DFT results

[PBE] monoclinic ThCO [C2/m, no. 12]: mean atomic volume = 15.4 A^3/atom